DFT results

orthorhombic Sb₂Se₃ (Pnma, no. 62), indium replacing antimony (In_{Sb}), site 4c at 0.36 0.25 0.96, in the growth that favours it most; r2SCAN+rVV10 with HSE06 band edges (remark: further charges may be stable); defect formation enthalpy with the Fermi energy at midgap 0.49 eV
ordered Ga₀.₃₇₅Al₀.₆₂₅ (Fmmm, no. 69); r2SCAN meta-GGA; real part of the dielectric function at 633 nm -62; ε_2 at 633 nm 24